DFT results

| Compound | Space group | Method | Result |
|---|---|---|---|
| Ag2Co6CuIrAl6 | I4mm | DFT-r2SCAN | unit cell volume 424.9 Å³; number of atoms in the cell 32 |
| PdAl2 | Fm-3m | DFT-PBEsol | cell volume V (12 atoms) 204.8 Å³; volume per atom 17.07 Å³ |
| ordered Hf0.75Ti0.25O2 | P-43m | DFT-r2SCAN | volume of the conventional unit cell 128.6 Å³; number of atoms in the cell 12 |
| NaCr3O8 | C2/m | r2SCAN+U | volume of the unit cell 314.6 Å³; number of formula units Z 2 |
| Sn2TeS2Se | Cm | DFT (LDA) | unit cell volume 296.7 Å³; number of formula units Z 2 |
| Mg3ZnO4 | P-6m2 | r2SCAN-L | unit cell volume 88.50 Å³; number of formula units Z 1; volume per atom 11.06 Å³ |
| V3W5Cu2 | P4/nmm | DFT-r2SCAN | volume of the conventional unit cell 1138 Å³; number of formula units Z 8; volume per atom 14.23 Å³ |
| TiBi | P213 | HSE12s | volume of the conventional unit cell (Z = 4) 168.5 Å³ |